Formula, Space group, Method, Result
La2Ba2CuO6, I4/mmm, MACE-MPA-0 (machine-learned potential), cell volume 381.0 Å³; number of atoms in the cell 22
GdLaN2, "R-3m, No. 166", r2SCAN meta-GGA, cell volume (hexagonal axes) 203.8 Å³; number of formula units Z 3
Al4GaInAs6, "P3m1, No. 156", GGA-PBEsol, cell volume 283.7 Å³; number of atoms in the cell 12; volume per atom 23.64 Å³
ordered IrAl0.5Ga0.5, "Fm-3m, No. 225", DFT-LDA, cell volume (16 atoms) 214.0 Å³; volume per atom 13.38 Å³
Y5MoWS12, C2, GGA-PBEsol, cell volume (38 atoms) 836.0 Å³; volume per atom 22.00 Å³
HgPSeS2, P-1, rev-vdW-DF2, cell volume (10 atoms) 238.0 Å³; volume per atom 23.80 Å³
V2Nb3Ge3, "P6_3/mcm, No. 193", r2SCAN meta-GGA, cell volume 246.9 Å³; number of formula units Z 2; volume per atom 15.43 Å³
URb3I2Cl6, "C2/m, No. 12", r²SCAN+U, cell volume (24 atoms) 959.5 Å³; volume per atom 39.98 Å³
AlCs2H5, "P4/mmm, No. 123", GGA-PBEsol, cell volume (8 atoms) 151.2 Å³
Co4V3TaGe4, "Cm, No. 8", MACE-MPA-0 (machine-learned potential), cell volume (48 atoms) 637.8 Å³; volume per atom 13.29 Å³
3R-MoSe2, "R3m, No. 160", DFT-LDA, cell volume (hexagonal axes) 176.8 Å³; number of formula units Z 3; volume per atom 19.64 Å³
Cd3Sn2MgO6, P4mm, rVV10, cell volume 202.4 Å³; number of atoms in the cell 12
Cs4KCuO2Se, P4/mmm, GGA-PBEsol, cell volume (9 atoms) 299.0 Å³; volume per atom 33.22 Å³
Cs3SbO4, Imm2, HSE06 hybrid DFT, cell volume (Z = 2) 436.1 Å³
Ba2Ca2Cu2Ga2O6SeS, Pmma, HSE06+D3, cell volume 458.2 Å³; number of atoms in the cell 32
C40 TaSi2, P6422, PET-OMat-S (machine-learned potential), cell volume 132.3 Å³; number of atoms in the cell 9
ZnS2, Pa-3, HSE06 hybrid DFT, cell volume 212.0 Å³; number of atoms in the cell 12
Ti2CoS4, "Fd-3m, No. 227", r2SCAN meta-GGA, cell volume (56 atoms) 1011 Å³
Ti3N2O3, "Cmc2_1, No. 36", GGA-PBE, cell volume (32 atoms) 374.4 Å³
In5Pd2Sc4, "Pbam, No. 55", r2SCAN meta-GGA, cell volume (22 atoms) 463.1 Å³
HfZrPtS6, Cm, rVV10, cell volume (18 atoms) 391.1 Å³
rock-salt ScS, Fm-3m, r2SCAN meta-GGA, cell volume (Z = 4) 141.3 Å³; volume per atom 17.66 Å³
Sn2NiCo, "Pnnm, No. 58", PW91, cell volume 139.9 Å³; number of atoms in the cell 8; volume per atom 17.49 Å³
ZnSn2N, "P6_3/mmc, No. 194", r²SCAN+SOC, cell volume 142.9 Å³; number of atoms in the cell 8